compound, space group, system, functional, result
Sr3Mg2Ag4, C2/m, -, DFT-r2SCAN, unscreened plasma energy of the conduction electrons 4.32 eV; smallest eigenvalue of the unscreened plasma frequency tensor 3.64 eV; lowest volume plasmon energy Ep 4.46 eV; above-plasmon transparency window width 0.00 eV; LSPR quality factor −ε′/ε″ (λ = 633 nm) 1.3; absorptance averaged over the solar spectrum in the opaque limit 26 %
MoNiP8(0001), "P-31c, trigonal", "outermost layer half a layer of Ni, subsurface P", DFT-r2SCAN, γ_surf 1.04 J m⁻²